Compound & Symmetry & Functional & Result \\
\hline
Ti$_{3}$Mo$_{5}$ & P$\bar{4}$m2 & GGA-PBEsol & lowest optical phonon frequency at Γ (imaginary shown as negative) 137.8 cm^-1; ρ$_{ab}$ (phonon-limited, 300 K) 18.71 μΩ·cm; ρ$_{ph}$(300 K) along c 19.33 μΩ·cm; total EPC strength λ 0.680; electronic MFP λ$_{e}$ (T = 300 K) 3.523 nm \\
TlCdAsBr6 & P312 & r²SCAN+rVV10 shifted to the HSE06 gap & lowest photon energy with direct absorption coefficient α$_{dir}$ ≥ 1 μm⁻¹ 3.36 eV; theoretical offset of the absorption onset above the band gap 0.32 eV; lowest photon energy with direct absorption coefficient α$_{dir}$ ≥ 10 μm⁻¹ 3.48 eV; direct contribution to the absorption coefficient at 589 nm 0.00 per μm; ideal solar conversion efficiency of a 0.5 micron thick PV cell without phonon-assisted absorption 1.7 % \\